DFT results

We ran r2SCAN+rVV10 on BiIPo in P3m1 and found that its crystal density is 7.69 g/cm3, its energy above the lowest-energy combination of other phases is -40 meV/atom and its cohesive energy is 2.51 eV per atom. We ran r2SCAN+U on Cr3VO8 in Immm and found that its net magnetization is 0.58 Bohr magnetons per atom.